Calculated properties

formula	space group	functional	result
In2ZnS2Te2	P1, no. 1	MACE-MPA-0 (machine-learned potential)	volume of the unit cell (Z = 1) 212.2 Å³; volume per atom 30.31 Å³
ThFeAsN	P4/nmm	r2SCAN	unit cell volume 145.0 Å³; number of formula units Z 2
ordered Mo0.75W0.25O3	Cm, no. 8	r2SCAN	unit-cell volume 451.0 Å³; number of atoms in the cell 32
HfSSe	Pnma, no. 62	SevenNet-l3i5 (machine-learned potential)	cell volume V (Z = 4) 258.0 Å³
covellite copper(II) sulphide	-	AM05	cell volume V 197.2 Å³; number of atoms in the cell 12
Ir3CoCe2B4C2	C222, no. 21	PBEsol	volume of the conventional unit cell 289.7 Å³; number of formula units Z 2
V6PdPtSiGe3	Pm, no. 6	PET-OMat-S (machine-learned potential)	unit cell volume (Z = 1) 170.2 Å³; volume per atom 14.18 Å³
Al2In2As3Sb	Cm, no. 8	SevenNet-l3i5 (machine-learned potential)	cell volume V 450.5 Å³; number of formula units Z 2; volume per atom 28.16 Å³
C4H5N3BrCl	P-1	r2SCAN+rVV10	unit-cell volume (28 atoms) 325.6 Å³
Al2W3TiC2	P3m1, no. 156	revPBE	cell volume 108.2 Å³; number of formula units Z 1
NiBa2SbO6	Fm-3m, no. 225	PBEsol	volume of the conventional unit cell 508.9 Å³; number of formula units Z 4
ZnHgMg2S4	I-42m, no. 121	PBEsol	unit cell volume 356.5 Å³; number of formula units Z 2
Rb3CsSe2	P-4m2, no. 115	HSE06	conventional cell volume 272.8 Å³; number of formula units Z 1; volume per atom 45.47 Å³
TaInMg2O6	R3, no. 146	r2SCAN+rVV10	conventional cell volume (hexagonal axes, Z = 3) 333.6 Å³
WAlS4	Cmmm	HSE06	unit cell volume (Z = 2) 227.0 Å³
LiBa4Bi3O12	Im-3m	SevenNet-0 (machine-learned potential)	cell volume (Z = 2) 643.9 Å³